Calculated properties

## tetragonal NiNa<sub>5</sub>O<sub>2</sub>S [P4/mmm]
r2SCAN meta-GGA results
magnetic moment per atom: 0.00 μB per atom

## TaNiIrAl [F-43m]
r2SCAN meta-GGA results
Ta-5d N(E<sub>F</sub>) per eV per Ta atom: 0.68
Ni-3d N(E<sub>F</sub>) per eV per Ni atom: 1.10
Ir-5d N(E<sub>F</sub>) per eV per Ir atom: 0.35
Al-3p N(E<sub>F</sub>) per eV per Al atom: 0.21

## Tb2Re3Si5 [P4/mnc]
r2SCAN meta-GGA results
formation energy from the elements: -0.64 eV atom⁻¹

## monoclinic O [C2/m]
DFT-LDA results
lowest ω<sub>opt</sub>(Γ) (< 0 if imaginary): 48.47 cm⁻¹

## tetragonal Zn<sub>5</sub>TeSe<sub>4</sub> [I-4m2]
Boltzmann equation in r2SCAN results
relative coherence contribution to the lattice thermal conductivity at 300 K (BTE, r2SCAN): 1.51 %
κ<sub>L</sub>,max/κ<sub>L</sub>,min at 300 K (r2SCAN, BTE): 1.48
lattice thermal conductivity along the least conductive direction at 300 K (BTE, r2SCAN): 8.66 W/m-K
r2SCAN Boltzmann-equation mean phonon linewidth relative to frequency at 300 K: 1.00 %
average κ<sub>L</sub> at 300 K (BTE, r2SCAN): 11.44 W/m-K

## tetragonal Pb<sub>2</sub>HfBaO<sub>6</sub> [P4mm]
DFT (PBEsol) results
remark: without LO-TO splitting
top zone-centre optical mode: 685 cm⁻¹

## Y2CoNiAl4 [Amm2]
r2SCAN meta-GGA results
n(Al 3p) per atom summed over filled states: 2.3
DOS-weighted average of E − E<sub>F</sub> over occupied Al 3p states: -2.78 eV

## monoclinic Ga<sub>2</sub>O<sub>3</sub> (100) deposited on tetragonal Ba<sub>3</sub>TiS<sub>5</sub> (001)
r2SCAN+rVV10 results
work per unit area to separate the interface into two free surfaces: 0.728 J m⁻²
smallest cross-interface atomic separation: 2.26 Å
interface dipole barrier: 1.07 eV

## monoclinic Al<sub>2</sub>Pd<sub>4</sub>Ca<sub>3</sub> [C2/m]
r2SCAN meta-GGA results
aluminum electric field gradient (V<sub>zz</sub>): 3.25 ×10²¹ V/m²
asymmetry parameter η of the Al EFG tensor: 0.22
unsigned quadrupole coupling constant (QCC) of Al: 11.5 MHz
highest ν<sub>NQR</sub>(Al): 3.43 MHz

## tetragonal Co<sub>4</sub>MgSc<sub>5</sub> [P4/mmm], (1 0 0) slab, top layer 5 Sc, then MgCo<sub>4</sub> and, on the other side, top layer MgCo<sub>4</sub>, then 5 Sc
r2SCAN meta-GGA results
surface energy γ̄ (mean of top and bottom surfaces): 1.86 J m⁻²
isotropic part of the mean tensile surface stress: 0.9 N/m

## monoclinic SrS<sub>3</sub>O<sub>10</sub> [P2<sub>1</sub>/c]
r2SCAN meta-GGA results
elastic stiffness constant C<sub>11</sub>: 46.0 GPa
elastic stiffness constant C<sub>12</sub>: 17.5 GPa
elastic stiffness constant C<sub>13</sub>: 6.4 GPa
elastic stiffness constant C<sub>22</sub>: 54.3 GPa
elastic stiffness constant C<sub>23</sub>: 18.8 GPa
elastic stiffness constant C<sub>33</sub>: 43.3 GPa

## Cu<sub>3</sub>Ti electrode on amorphous Al<sub>2</sub>O<sub>3</sub>
r2SCAN meta-GGA results
remark: a learned potential made the glass; this method failed a lab check: effective work function on HfO₂
effective work function: 3.808 eV

## Na2AgF3 [Immm]
SevenNet-l3i5+D3(BJ) (machine-learned potential) results
volume per atom: 13.5 A^3/atom

## monoclinic Co<sub>2</sub>NiLi<sub>3</sub>O<sub>6</sub> [C2/m]
r2SCAN+U results
distance between the nearest cobalt and oxygen atoms: 1.91 Å
distance between the nearest nickel and oxygen atoms: 1.91 Å
distance between the nearest lithium and oxygen atoms: 1.98 Å

## monoclinic Sr<sub>6</sub>Se<sub>5</sub>S [C2/m], electrons
r2SCAN+SOC results
S (300 K, doping 1e+18 cm⁻³): -492 μV/K
S (300 K, doping 1e+19 cm⁻³): -296 μV/K
S (300 K, doping 1e+20 cm⁻³): -122 μV/K
S (300 K, doping 1e+21 cm⁻³): -28 μV/K

## As2Se3 [Pnma], self-trapped electron
r2SCAN+rVV10 results
remark: The perfect crystal gains by a distortion that a defect or a carrier set off in another calculation, so it is probably unstable at 0 K, and these numbers are for the undistorted form; no self-trapped carrier was found
energy gain of the trapped state over the delocalized state: 0.00 eV

## monoclinic Gd<sub>2</sub>BO<sub>3</sub>F<sub>3</sub> [P2<sub>1</sub>/c]
r2SCAN shifted to the HSE06 gap results
index of refraction at 589 nm approximately perpendicular to the bc-plane: 1.68
refractive index along the b axis at 589 nm: 1.70
refractive index at 5° from [001] at a wavelength of 589 nm: 1.71

## tetragonal AlRh<sub>2</sub>TiLa [I-4m2]
r2SCAN meta-GGA results
remark: metallic, and in good metals electrons carry most of the heat
Pugh's ratio B/G: 11.5
longitudinal sound velocity v<sub>L</sub>: 4.24 km/s
transverse acoustic velocity: 1.18 km/s
average acoustic velocity: 1.35 km/s
characteristic Debye temperature Θ: 150 K
minimal lattice thermal conductivity (k<sub>min</sub>): 0.51 W/m-K

## orthorhombic ZnCu<sub>2</sub>MgSr [Imm2]
r2SCAN meta-GGA results
formation energy from the elements: -0.05 eV atom⁻¹

## tetragonal AuPd<sub>5</sub>Y<sub>2</sub> [I4/mmm]
r2SCAN meta-GGA results
absorption cross section per unit volume of a small sphere in water from 400 to 700 nm: 9.6 μm²/μm³
absorption cross section per unit volume of a small sphere in water from 700 to 1350 nm: 2.8 μm²/μm³

## BN [F-43m], C on B's site next to C on N's site
HSE06 hybrid DFT results
pairing energy for C<sub>B</sub><sup>1+</sup> + C<sub>N</sub><sup>0</sup> -> (C<sub>B</sub>-C<sub>N</sub>)<sup>1+</sup> (energy released on pairing): 1.16 eV
pairing energy for C<sub>B</sub><sup>1+</sup> + C<sub>N</sub><sup>1-</sup> -> (C<sub>B</sub>-C<sub>N</sub>)<sup>0</sup> (energy released on pairing): 2.07 eV

## tetragonal SrCrO3 [P4/mmm]
r2SCAN+U results
Sr-4d N(E<sub>F</sub>) per eV per Sr atom: 0.097
Cr-3d N(E<sub>F</sub>) per eV per Cr atom: 1.43
O-2p N(E<sub>F</sub>) per eV per O atom: 0.40

## orthorhombic MgYbBaAs<sub>2</sub> [Cmc2<sub>1</sub>]
HSE06 hybrid DFT results
calculated energy gap: 0.62 eV

## orthorhombic CrSI [Pmmn]
HSE06 hybrid DFT results
calculated lowest direct bandgap: 1.52 eV

## trigonal Zn<sub>2</sub>YbAs<sub>2</sub> [P-3m1], holes
r2SCAN+SOC results
remark: The undoped crystal's own electrons and holes change the coefficient by 10 μV/K or more up to 10²¹ per cm³ at 300 K, up to 10²¹ at 600 K and up to 10²¹ at 900 K, and the second set's often at heavier doping and lower temperature too. Those values, of which some even have their sign reversed, hang on the overlap, and on giving electrons and holes the same relaxation time. r2SCAN can close a real gap. HSE06 gives these bands a gap of 0.55 eV; The holes are so heavy that they may hop rather than move in bands, which the calculation assumes
S (300 K, doping 1e+18 cm⁻³): -50 μV/K
S (300 K, doping 1e+19 cm⁻³): -50 μV/K
S (300 K, doping 1e+20 cm⁻³): -51 μV/K
S (300 K, doping 1e+21 cm⁻³): -54 μV/K

## orthorhombic GaTeBr [Cmc2<sub>1</sub>]
r2SCAN+rVV10 results
hole density-of-states effective mass: 0.89 m_0
N<sub>v</sub> at 300 K: 2.1e+19 cm⁻³
energy separation between the two highest valence bands: 0.07 eV

## monoclinic C<sub>6</sub>H<sub>8</sub>N<sub>2</sub>O<sub>6</sub> [C2/c]
r2SCAN+rVV10 results
average C Bader charge: 0.98 e
average H Bader charge: 0.52 e
average O Bader charge: -1.24 e
average N Bader charge: -1.28 e

## C10H14N2O3 [P-1]
r2SCAN+rVV10 results
electron effective mass along a direction 5° from [100]: 5.9 m_0
conduction-band effective mass 14° off the ac-plane normal: 30 m_0

## orthorhombic Mo<sub>3</sub>Al [Immm]
MS1 results
density of states within about 0.2 eV of the Fermi energy: 0.726 states/eV per atom
mean carrier speed at the Fermi energy: 3.923 10⁵ m/s

## tetragonal Pd<sub>12</sub>VY<sub>3</sub> [P4/mmm]
r2SCAN meta-GGA results
Y-4d N(E<sub>F</sub>) per eV per Y atom: 0.27
V-3d N(E<sub>F</sub>) per eV per V atom: 1.61
Pd-4d N(E<sub>F</sub>) per eV per Pd atom: 0.17

## CaCdSnCl6 [P-31c]
r2SCAN+rVV10 results
ΔE<sub>hull</sub>: 38 meV per atom
atomisation energy per atom: 3.43 eV atom⁻¹
ρ<sub>calc</sub>: 3.28 g/cm^3
ΔE<sub>f</sub> with SOC: -1.776 eV atom⁻¹

## SnS/PbFI heterobilayer
HSE06 with r2SCAN's spin-orbit shift results
calculated band gap E<sub>g</sub> of PbFI: 2.77 eV
calculated band gap E<sub>g</sub> of SnS: 2.13 eV